Computed values

Calculations on a H interstitial (H(i)) in orthorhombic IrNi4La [Cmmm] with DFT (r2SCAN) yield a binding energy (BE) of one additional H atom of 0.10 eV, a ΔV_rel(H_i) of 3.1 Å3 and a loss of net moment upon insertion of a single hydrogen atom of 0.46 μ_B.